DFT results

| formula | space group | functional | remark | result |
|---|---|---|---|---|
| LaLuBiO2 | C2/m | r2SCAN+rVV10 | - | unit-cell volume 418.4 Å³; number of formula units Z 4; volume per atom 20.92 Å³ |
| Si3Ge5 | P1 | PET-OMAD-S (machine-learned potential) | - | unit-cell volume 157.0 Å³; number of formula units Z 1 |
| Nb2B | R3m | HISS | - | unit-cell volume (hexagonal axes, Z = 6) 252.7 Å³; volume per atom 14.04 Å³ |
| rhombohedral CLaOSc | R3m, No. 160 | MACE-MPA-0 (machine-learned potential) | - | unit-cell volume (hexagonal axes) 183.4 Å³; number of formula units Z 3; volume per atom 15.28 Å³ |
| cubic SrTiO3 | Pm-3m | GGA-PBE | - | unit-cell volume 61.32 Å³; number of atoms in the cell 5; volume per atom 12.26 Å³ |
| monoclinic BaIn4P2 | C2/m, No. 12 | PET-OMAD-S (machine-learned potential) | - | unit-cell volume (Z = 2) 360.8 Å³ |
| CaPbSn2O6 | Amm2 | MACE-MPA-0 (machine-learned potential) | - | unit-cell volume 271.4 Å³; number of formula units Z 2 |
| HfZr4VN6 | Pm | GGA-PBEsol | - | unit-cell volume 134.8 Å³; number of formula units Z 1 |
| cubic Mg2NSc6 | Fm-3m, No. 225 | r²SCAN | - | unit-cell volume 762.6 Å³; number of atoms in the cell 36; volume per atom 21.18 Å³ |
| tetragonal C2Hf3In2Sr3 | P-4m2, No. 115 | LDA | - | unit-cell volume (Z = 1) 218.5 Å³ |
| A15 AlMo3 | - | MACE-MPA-0 (a learned potential that was trained on PBE), at its own relaxed structure and not DFT's | - | unit-cell volume 122.6 Å³; number of atoms in the cell 8; volume per atom 15.33 Å³ |
| rhombohedral Sb2Te | R-3m, No. 166 | r2SCAN+rVV10 | - | unit-cell volume (hexagonal axes) 888.6 Å³; number of atoms in the cell 27 |
| monoclinic CeCl5Y | P21/m, No. 11 | r2SCAN+U | - | unit-cell volume (Z = 2) 368.2 Å³ |
| tetragonal GeSi9VW4 | I4mm, No. 107 | GGA-PBE | - | unit-cell volume (30 atoms) 410.8 Å³ |
| rhombohedral NiPtSi2Zr2 | R3m, No. 160 | r²SCAN | - | unit-cell volume (hexagonal axes, Z = 3) 317.3 Å³ |
| orthorhombic CFe2O5 | Imm2, No. 44 | GGA-PBE | - | unit-cell volume 180.3 Å³; number of formula units Z 2 |
| orthorhombic BaMg5Pt2 | Immm, No. 71 | r²SCAN | - | unit-cell volume 377.3 Å³; number of formula units Z 2 |
| hexagonal CoNi6Pt | P-6m2, No. 187 | HSE12s | doubtful: the cell isn't fully relaxed | unit-cell volume (Z = 1) 103.5 Å³ |
| rock-salt CaS | - | r²SCAN | - | unit-cell volume (Z = 4) 185.6 Å³ |
| rhombohedral Ca3Ga3GeH3Sn2 | R3, No. 146 | PET-OMAD-S (machine-learned potential) | - | unit-cell volume (hexagonal axes) 670.6 Å³; number of atoms in the cell 36 |
| tetragonal F12InLi3Y2 | I41/a, No. 88 | r²SCAN | - | unit-cell volume 833.8 Å³; number of formula units Z 4 |
| Zn5SeTe4 | I-4m2 | MACE-MPA-0 (machine-learned potential) | - | unit-cell volume (20 atoms) 572.1 Å³ |
| monoclinic Ga2O6Sr3 | P21/c, No. 14 | r²SCAN | - | unit-cell volume (Z = 2) 353.5 Å³ |
| kesterite CdCu2GeS4 | - | HSE06 | - | unit-cell volume (16 atoms) 323.3 Å³ |